rev-vdW-DF2 gives Hg3ICl (I4mm) a conventional cell volume (Z = 2) of 378.2 Å³ and a volume per atom of 37.82 Å³.
GGA-PBEsol predicts that La6PdIn2 (P-62m) has a conventional cell volume of 268.3 Å³ and a number of atoms in the cell of 9.
r2SCAN+rVV10 gives Sb2Te3 (R-3m) a conventional cell volume (hexagonal axes) of 467.6 Å³ and a number of atoms in the cell of 15.
GGA-PBEsol predicts that BaCu2SiSe2Te2 (C2) has a conventional cell volume (Z = 2) of 420.2 Å³.
PET-OMat-S (machine-learned potential) predicts that Heusler TiNi2In has a conventional cell volume of 229.0 Å³, a number of atoms in the cell of 16 and a volume per atom of 14.31 Å³.
GGA-PBEsol predicts that Sr2MnReO6 (Fm-3m) (remark: doubtful) has a conventional cell volume (Z = 4) of 473.5 Å³.
r2SCAN+rVV10 gives Ba3Zr2S7 (P42/mnm) a conventional cell volume of 1277 Å³, a number of atoms in the cell of 48 and a volume per atom of 26.60 Å³.
r2SCAN meta-GGA gives Na2CuSbS4 (I-42m) a conventional cell volume of 337.0 Å³, a number of formula units Z of 2 and a volume per atom of 21.06 Å³.
GGA-PBE predicts that Li2CuGe (F-43m) has a conventional cell volume (Z = 4) of 215.2 Å³.
r2SCAN meta-GGA gives Ba6PdAu2 (Pnnm) a conventional cell volume (Z = 2) of 864.9 Å³.
PBE+D3(BJ) gives NbWSSe3 (P3m1) a conventional cell volume (Z = 1) of 118.6 Å³ and a volume per atom of 19.77 Å³.
r2SCAN meta-GGA predicts that HfCoGe (P-62m) has a conventional cell volume (9 atoms) of 136.5 Å³.
r2SCAN+U+rVV10 predicts that NiCoCl4 (Imma) has a conventional cell volume of 487.4 Å³ and a number of atoms in the cell of 24.
DFT-LDA predicts that KYSeTe (R3m) has a conventional cell volume (hexagonal axes) of 358.9 Å³ and a number of formula units Z of 3.
r2SCAN meta-GGA gives Ti2Po (P4/nmm) a conventional cell volume (6 atoms) of 129.9 Å³.
PET-MAD-S 1.6+D3(BJ) (machine-learned potential) predicts that C2H6Zn (P2_1/c) has a conventional cell volume (Z = 2) of 170.5 Å³ and a volume per atom of 9.473 Å³.
r2SCAN meta-GGA gives SrLaZnTaO6 (F-43m) a conventional cell volume of 510.8 Å³, a number of formula units Z of 4 and a volume per atom of 12.77 Å³.
DFT-LDA gives RhSbO4 (Cmmm) a conventional cell volume (12 atoms) of 130.9 Å³.
r2SCAN+rVV10 predicts that TlCaSn2N2 (P-3m1) has a conventional cell volume of 113.2 Å³, a number of atoms in the cell of 6 and a volume per atom of 18.86 Å³.
r2SCAN meta-GGA predicts that NaTl-type LiZn has a conventional cell volume (Z = 8) of 226.8 Å³.
HSE06 hybrid DFT gives TaWB (P4/mbm) a conventional cell volume (12 atoms) of 154.4 Å³.
SCAN+rVV10 predicts that Sr2IrRhN2 (Pmmm) has a conventional cell volume of 109.4 Å³ and a number of formula units Z of 1.
GGA-PBEsol predicts that PbGe (F-43m) has a conventional cell volume of 251.5 Å³, a number of formula units Z of 4 and a volume per atom of 31.44 Å³.
SevenNet-l3i5 (machine-learned potential) gives Nb4SiC2Sb (P-6m2) a conventional cell volume of 121.6 Å³ and a number of formula units Z of 1.